[r²SCAN+rVV10] LuOCl (R-3m): unit cell volume (hexagonal axes, 18 atoms) = 326.2 Å³
[MACE-MPA-0 (machine-learned potential)] Sr2ZnO3 (Immm): unit cell volume (Z = 2) = 183.4 Å³, volume per atom = 15.28 Å³
[DFT-PBE] tetragonal Ba2ZrTiO6 (P4/mmm, no. 123): unit cell volume = 140.4 Å³, number of formula units Z = 1
[HSEsol] tetragonal tungstic oxide (WO3) (I-42d, no. 122): unit cell volume = 525.8 Å³, number of formula units Z = 8, volume per atom = 16.43 Å³
[DFT-r2SCAN] monoclinic YAs2P3 (P2_1/m, no. 11): unit cell volume = 264.6 Å³, number of atoms in the cell = 12
[DFT-r2SCAN] cubic InTiO3 (Pm-3m, no. 221): unit cell volume (5 atoms) = 58.46 Å³
[DFT-r2SCAN] L10 PdAu: unit cell volume (Z = 1) = 32.32 Å³
[DFT-r2SCAN] monoclinic LaSnSb4 (P2_1/m, no. 11): unit cell volume = 380.3 Å³, number of formula units Z = 2, volume per atom = 31.69 Å³
[BLYP+D3(BJ)] rhombohedral CsSr2O6I (R3, no. 146): unit cell volume (hexagonal axes, 30 atoms) = 553.8 Å³
[r²SCAN+rVV10] cubic hafnium oxysulfide (HfOS) (P2_13, no. 198): unit cell volume (12 atoms) = 181.6 Å³
[DFT-PBEsol] rhombohedral Mg2PbHg4Se7 (R3m, no. 160): unit cell volume (hexagonal axes) = 1234 Å³, number of formula units Z = 3
[DFT-r2SCAN] cubic LiLu2S4 (Fd-3m, no. 227): unit cell volume (Z = 8) = 1295 Å³, volume per atom = 23.13 Å³